r2SCAN run on NiSiTa [F-43m, no. 216] finished: volume per atom = 14.9 Å³ per atom
PBEsol run on Ge3As4 [Fd-3m] finished: volume per atom = 22.0 Å³ per atom